First-principles data

r2SCAN predicts that TiV2P2S [P6_3/mmc] has a volume of the unit cell of 186.1 Å³, a number of atoms in the cell of 12 and a volume per atom of 15.51 Å³.
r2SCAN+rVV10 predicts that AlLaRu2Ge2 [P4mm] has a unit cell volume (6 atoms) of 117.1 Å³.
r2SCAN gives rock-salt RbBr [Fm-3m] a volume of the unit cell (8 atoms) of 332.3 Å³ and a volume per atom of 41.54 Å³.
PET-OMat-S (machine-learned potential) gives ThSi2-type BaGe2 a unit cell volume of 344.8 Å³ and a number of atoms in the cell of 12.
rVV10 gives Co3BN3 [P4/mmm] (remark: not the ground state; doubtful) a conventional cell volume (7 atoms) of 64.02 Å³.
MS0 gives La2YTi [Pmmm] a unit cell volume (4 atoms) of 119.0 Å³.
rSCAN gives bcc W a volume of the conventional unit cell (2 atoms) of 31.86 Å³.
r2SCAN gives Ca6OsGa2 [Immm] a cell volume (36 atoms) of 1039 Å³.
HSE12s+SOC predicts that Nb4Se3S [P-6m2] has a unit cell volume (8 atoms) of 135.4 Å³.
r2SCAN+rVV10 gives LaScGa [P4/nmm] a conventional cell volume of 158.4 Å³ and a number of atoms in the cell of 6.
r2SCAN gives In4(P2S6)3 [P2_1/c] a cell volume (Z = 2) of 1324 Å³.
TM gives MgO [P42/mnm] a conventional cell volume (8 atoms) of 98.83 Å³.